Compound, Space group, Method, Remark, K/G, Longitudinal speed of sound [km/s], S-wave velocity V_S [km/s], Debye velocity [km/s], T_D [K], "κ_ph,min [W m⁻¹ K⁻¹]"
AlNiZr, P-62c, r2SCAN, "metallic, and in good metals electrons carry most of the heat", 1.97, 6.34, 3.49, 3.89, 461, 1.2
MgBa, Pm-3m, r2SCAN, "metallic, and in good metals electrons carry most of the heat", 1.51, 3.13, 1.86, 2.06, 176, 0.31
verbeekite (palladium diselenide), -, r2SCAN, -, 1.71, 3.70, 2.13, 2.36, 255, 0.58
InIrZr2, P4/mmm, r2SCAN, "metallic, and in good metals electrons carry most of the heat", 1.91, 4.63, 2.57, 2.86, 315, 0.74
Pd4LaBa5, C2/m, r2SCAN, "metallic, and in good metals electrons carry most of the heat", 2.07, 2.54, 1.38, 1.53, 135, 0.26
Ge5Te4Se, C2/m, r2SCAN+rVV10, -, 1.20, 4.38, 2.75, 3.03, 308, 0.64
aluminum orthoarsenate, C222_1, r2SCAN, -, 0.59, 4.02, 2.90, 3.13, 377, 0.89
barium yttrium oxide, Fd-3m, r2SCAN, -, 3.30, 5.55, 2.58, 2.90, 332, 0.88